DFT results

NiTiF6 [R-3], T/K = 600 / r2SCAN+U / cutoff frequency for 50% of the phonon heat transport in 100 nm grains 80 cm⁻¹ / cutoff frequency for 90% of the phonon heat transport in 100 nm grains 302 cm⁻¹
La2O2Se (lanthanum oxyselenide) [P63/mmc], T/K = 600 / r2SCAN meta-GGA / cutoff frequency for 50% of the phonon heat transport in 100 nm grains 79 cm⁻¹ / cutoff frequency for 90% of the phonon heat transport in 100 nm grains 133 cm⁻¹